Calculated properties

| Formula | Space group | Functional | Effective mass of electrons [mₑ] |
|---|---|---|---|
| Rb2Ag2ThTe4 | No. 12 | r2SCAN+rVV10 | 0.64 |
| wurtzite-stannite Cu2HgSiS4 | - | PBEsol | 0.15 |